Calculated properties

Formula	Symmetry	System	Theory	Energy relative to the unstrained structure [meV per atom]	Direction-averaged in-plane stress σ_ip (positive for tension) [GPa]
rhombohedral LaInS₂	No. 166	(0001) in-plane biaxial strain of +3%	PET-OMat-S (machine-learned potential)	11.02	1.987